[r²SCAN shifted to the HSE06 gap] AcBiOS2 (space group P4/nmm): real part of the refractive index at 589 nm with the electric field perpendicular to c = 4.29, real part of the refractive index for E ∥ c at 589 nm = 3.10
[the study of a defect in DD-RSH-CAM (with r²SCAN's lattice and size correction)] Be7H12F2 (space group P32), vacancy on the H sublattice: E_C − E_D of the anion vacancy (DD-RSH-CAM) = 3.58 eV, acceptor charge transition level (CTL) of the defect above E_V in DD-RSH-CAM = 6.42 eV, distance of the deepest charge transition level from the closer band edge, calculated with DD-RSH-CAM = 3.58 eV